DFT results

At the DFT-r2SCAN level, CsHf2Te3 [P-6m2] shows a unit cell volume of 195.6 Å³ and a number of atoms in the cell of 6.
At the r2SCAN+D3(BJ) level, manganese disulphide (MnS2) [P-1] shows a unit cell volume (Z = 4) of 191.7 Å³.
At the DFT-PBEsol level, Cu2La2GeSi [P4mm] shows a unit cell volume of 123.6 Å³ and a number of atoms in the cell of 6.
At the EAM (force field) level, TiAg3 [Pmmn] shows a unit cell volume (Z = 2) of 139.0 Å³.
According to DFT-PBE, KLiTe [P4/nmm] has a unit cell volume (Z = 2) of 182.8 Å³.
At the DFT (LDA) level, BaSrZrTiO6 [Pmm2] shows a unit cell volume (10 atoms) of 130.5 Å³.
At the r2SCAN+U level, MoTaO4 [I41md] shows a unit cell volume of 280.1 Å³, a number of formula units Z of 4 and a volume per atom of 11.67 Å³.
At the DFT-r2SCAN level, BaSrGa2Se5 [Pbca] shows a unit cell volume of 2043 Å³ and a number of formula units Z of 8.
According to DFT (LDA), SnGeS3Se [C2/m] has a unit cell volume of 511.7 Å³, a number of formula units Z of 4 and a volume per atom of 21.32 Å³.
At the DFT-HSE06 level, Al3NiPt2Hf3 [P-62m] shows a unit cell volume of 151.2 Å³ and a number of formula units Z of 1.
According to LAK, TaNbC2 [P4/mmm] has a unit cell volume (4 atoms) of 46.08 Å³.
At the DFT-PBEsol level, Na2TaNbO6 [Pm] shows a unit cell volume of 123.3 Å³ and a number of formula units Z of 1.